Computed values

At the r2SCAN+rVV10 level, PdSe₆Ti₂ (space group No. 12) shows a DOS at the Fermi level of 0.26 per eV per atom.

According to r2SCAN, Ni₂PdZn₈ (space group No. 12) has a DOS at the Fermi level of 0.25 per eV per atom.

According to r2SCAN, Au₃Ba₂Ge₅ (space group No. 72) has a DOS at the Fermi level of 0.31 per eV per atom.

According to r2SCAN, InPtSn (space group No. 216) has a DOS at the Fermi level of 0.30 per eV per atom.